r²SCAN+rVV10 predicts that the hexagonal LiBaSb (0001) surface (No. 194) (terminated by a half-occupied layer of Ba, with LiSb beneath, from the bulk band edges) (remark: The ionisation energy lies outside the usual range, so it may be wrong) has a surface ionization energy of 1.67 eV.

r²SCAN + spin-orbit coupling predicts that triclinic C14H12ClNO2S (No. 2) has a valence spin splitting of 0.00 meV, a valence spin splitting coefficient α of 0.00 eV Å, a conduction spin splitting of 0.00 meV and a conduction spin splitting coefficient α of 0.00 eV Å.

r²SCAN+rVV10 gives Ag(111) on InTaO4(010) (wolframite structure) (remark: this method failed a lab check: a work of adhesion's change between two substrates) a work of separation of 1.01 J/m², a work of adhesion (at most twice the metal's surface energy) of 1.01 J/m² and a contact angle of 100 degrees.

r2SCAN gives tetragonal CePt2GeSi (No. 129) an electrons per atom (filled shells, Ce 5d) of 2.2, a band centre from the Fermi level (filled shells, Ce 5d) of -2.97 eV, an electrons per atom (filled shells, Ce 4f) of 1.2, a band centre from the Fermi level (filled shells, Ce 4f) of -0.51 eV, an electrons per atom (filled shells, Pt 5d) of 8.9 and a band centre from the Fermi level (filled shells, Pt 5d) of -4.18 eV.

r2SCAN gives trigonal MgHgS2 (No. 156) a mean longitudinal polar phonon of 30 meV.

r²SCAN+rVV10 with HSE06 band edges predicts that C at the N position in monoclinic La4N2Se3 (No. 15) (in the growth that favours it most) has a formation energy with Fermi level at valence band top (charge +3) of -2.68 eV, a formation energy with Fermi level at valence band top (charge +2) of -1.21 eV, a formation energy with Fermi level at valence band top (charge 0) of 2.05 eV and a formation energy with Fermi level at valence band top (charge -1) of 3.41 eV.

r2SCAN gives IrSiSe (P21/c) an energy of formation of -0.65 eV/atom.

HSE06 predicts that orthorhombic HfNbMo2C4 (No. 65) has a density of states within about 0.2 eV of the Fermi level of 0.369 states/eV per atom.

r2SCAN gives Bi5Os2O12 (C2/m) an energy above hull of 50 meV/atom, a cohesive energy of 4.45 eV/atom, a density of 9.63 g/cm³ and a formation energy with spin-orbit coupling of -1.081 eV/atom.

HSE12 predicts that the rhombohedral Pb2CdSnSe4 (11-20) surface (No. 160) (10.5 Å film) has a surface electron affinity of 3.89 eV.

r²SCAN with HSE06 band edges gives Mg at the Na position in monoclinic NaCa2IO6 (No. 14) (in equilibrium with the phases into which the crystal would decompose) a formation energy with Fermi level in mid gap of 0.92 eV.

r2SCAN predicts that cubic TaCoNi4 (No. 216) has a unscreened plasma energy of free electrons of 2.68 eV, a lowest plasmon of 9.73 eV, a plasmonic quality −ε1/ε2 at 633 nm of 0.28, a sunlight absorbed by an opaque piece of 35 %, a daylight through a 10 nm film of 22 % and a mean interband ε2 from 800 to 2500 nm of 70.

r2SCAN gives Sc2In3 (Fdd2) an electrons per atom (filled shells, Sc 3d) of 1.8, a band centre from the Fermi level (filled shells, Sc 3d) of -1.39 eV, an electrons per atom (filled shells, In 5s) of 1.2, a band centre from the Fermi level (filled shells, In 5s) of -5.64 eV, an electrons per atom (filled shells, In 5p) of 2.3 and a band centre from the Fermi level (filled shells, In 5p) of -2.84 eV.

r2SCAN gives trigonal Ge3SiO8 (No. 154) a static permittivity of 5.5.

r²SCAN+rVV10 predicts that orthorhombic copper indium selenide (No. 33) has a mean surface energy of the equilibrium shape of 0.57 J/m², a share of the equilibrium shape on its main form of face of 28 %, a flatness of the equilibrium shape of 1.15, an elongation of the equilibrium shape of 1.19, a sphericity of the equilibrium shape of 0.93 and a formation energy of a 5 nm particle of -0.419 eV per atom.

B3LYP predicts that tetragonal Sn2HfO4 (No. 135) has a volume of 18.1 Å³/atom.